DFT results

Crystal & Symmetry & Method & Average volume per atom [A^3/atom] \\
\hline
Y$_{3}$Pt$_{2}$CuAl$_{3}$ & P$\bar{6}$2m, hexagonal & r²SCAN & 19.4 \\